Calculations on monoclinic Tl3Bi2NpS6 (space group C2/m) with r2SCAN+rVV10 yield a largest spin moment within a sphere of 3.65 μB. In experiments on unstrained GeO2 (amorphous, vitreous), the density is 3.637 g/cm³ (298 K). Calculations on alpha-PbO2-type GeO2 (-1% biaxial strain in the (010) plane) with HSE06 yield a lattice constant a of 4.264 Å, a lattice constant b of 5.359 Å, a lattice constant c of 4.713 Å, a density of 6.452 g/cm³, a mean distance to the nearest neighbour of 1.855 Å and a shortest distance from Ge to its first shell of neighbours of 1.855 Å. Calculations on CaPdO3 (space group Cmcm) with r2SCAN shifted to the HSE06 gap yield a refractive index at 589 nm (along a) of 2.96, a refractive index at 589 nm (along b) of 2.69 and a refractive index at 589 nm (along c) of 2.99. Calculations on rock-salt InTe (100) on tetragonal BaMoO4 (001) with r2SCAN+rVV10 yield a shortest distance across of 2.44 Å and an interface dipole of 0.46 eV. Calculations on monoclinic UO2(HSO4)2 (space group P21/c) with r2SCAN yield an energy above hull of 0.0 meV/atom, a cohesive energy of 4.79 eV/atom, a density of 3.78 g/cm³ and a formation energy with spin-orbit coupling of -1.825 eV/atom. With r2SCAN, we obtain for monoclinic CdSeO3 (space group P21/c) a calculated band gap of 4.17 eV. With BEEF-vdW, we obtain for orthorhombic BaEr2PdO5 (space group Immm) (remark: doubtful: the cell isn't fully relaxed) a magnetic moment of 0.74 μB per atom. Calculations on orthorhombic VO2 (space group Pbca) with r2SCAN+U yield an elastic constant (C11) of 286 GPa, an elastic constant (C12) of 170 GPa, an elastic constant (C13) of 148 GPa, an elastic constant (C22) of 329 GPa, an elastic constant (C23) of 173 GPa and an elastic constant (C33) of 343 GPa. Calculations on trigonal Ba3Y2ReO9 (space group P-3m1) with r2SCAN yield a mean Bader charge (Ba) of 1.59 e, a mean Bader charge (Y) of 2.18 e, a mean Bader charge (Re) of 2.86 e and a mean Bader charge (O) of -1.33 e. Calculations on trigonal SiO2 (10-10) on hexagonal ZnO (10-10) with r2SCAN+rVV10 yield a shortest distance across of 1.64 Å. Calculations on Y2Ag (space group Pnma) with r2SCAN yield a field gradient Vzz (Ag) of -7.52 ×10²¹ V/m² and a field gradient's asymmetry (Ag) of 0.47. With r2SCAN, we obtain for trigonal Ag4Ga2Al3 (space group P3m1) a reflectance (450 nm) of 78 %, a reflectance (550 nm) of 85 %, a reflectance (633 nm) of 86 % and a reflectance (650 nm) of 85 %. Calculations on the (111) surface of rock-salt ScP (space group Fm-3m) (ending in half a plane of P over Sc) with r2SCAN yield a surface energy of 2.12 J/m². With r2SCAN with HSE06 band edges, we obtain for substitutional N on the O site in monoclinic Ga2Si2O7 (space group P21/c) (site 4e at 0.1 0.21 0.31, in the growth that favours it most) (remark: further charges may be stable) a formation energy with Fermi level in mid gap of 2.51 eV. Calculations on the (010) surface of InGa3O6 (space group P-1) (ending in O over InGaO3, from the bulk band edges) with HSE06 yield a surface electron affinity of 3.95 eV. Calculations on orthorhombic TiSnS3 (space group Pnma) with r2SCAN+rVV10 yield an isochoric specific heat at 298 K of 0.433 J/(g K).